Computed values

formula; symmetry; method; remark; result
W7Ge; P4/mmm; DFT-r2SCAN; -; cell volume V (Z = 1) 125.4 Å³
Pb2Ge5Si5; Pm; DFT-PBE; -; "cell volume V 301.8 Å³; number of atoms in the cell 12"
InSbSeTe2; R3m; PBE+D3(BJ); -; "cell volume V (hexagonal axes) 431.3 Å³; number of atoms in the cell 15"
Ga2Ni9Re; P4/mmm; DFT-r2SCAN; -; "cell volume V 134.0 Å³; number of formula units Z 1"
MgHf2Ti; P4/mmm; DFT-HSE06; -; "cell volume V 85.33 Å³; number of atoms in the cell 4"
W2Mo3Ni; Cm; DFT-HSE06; -; "cell volume V 179.7 Å³; number of atoms in the cell 12"
NaCl-type LiBr; -; DFT-PBEsol; -; "cell volume V (Z = 4) 158.3 Å³; volume per atom 19.79 Å³"
Cu2SrSe4; I41/a; optPBE-vdW; -; cell volume V (28 atoms) 708.7 Å³
MgLa2Zn3; P4/mmm; PET-OMat-S (machine-learned potential); doubtful: it relaxed to a cell whose proportions differ from the given one's by over 8%; cell volume V (6 atoms) 145.2 Å³
HfY2O5; Pnma; DFT-r2SCAN; -; "cell volume V 438.1 Å³; number of formula units Z 4"
Ga2PdRh3; P-3m1; DFT-r2SCAN; -; "cell volume V 83.47 Å³; number of formula units Z 1"
ZnPt2Y; P4/mmm; DFT-r2SCAN; -; cell volume V (4 atoms) 69.96 Å³